DFT results

compound, symmetry, method, result
a-La0.56Si0.44O1.11N0.41, -, a learned potential, volumetric mass density 5.036 g cm⁻³; atomic number density ρ_0 67.175 atoms/nm³; average cation CN 5.757
AlSO2Cl3, P-1, r2SCAN+rVV10, "electron DOS effective mass 11 mₑ; N_C (300 K) 9.7e+20 per cm³; energy separation to the next conduction band 0.04 eV; m_h* 6.4 mₑ; m*_DOS,h 7.6 mₑ; effective valence band density of states (300 K) 5.2e+20 per cm³"